MgInGaSe4 [I-4] / r²SCAN+rVV10 and r²SCAN / elastic stiffness C16 2.6 GPa
chalcopyrite ZnSiAs2 [I-42d] / DFT (r2SCAN) / elastic stiffness C11 123 GPa / elastic stiffness C12 52.4 GPa / elastic stiffness C13 56.3 GPa / elastic stiffness C33 120 GPa / elastic stiffness C44 63.6 GPa / elastic stiffness C66 60.9 GPa